Computed values

tetragonal BaCu2GaS4 (No. 121) by r²SCAN -> elastic constant (C11) 100 GPa, elastic constant (C12) 73.3 GPa, elastic constant (C13) 44.7 GPa, elastic constant (C33) 68.8 GPa, elastic constant (C44) 23.9 GPa, elastic constant (C66) 34.1 GPa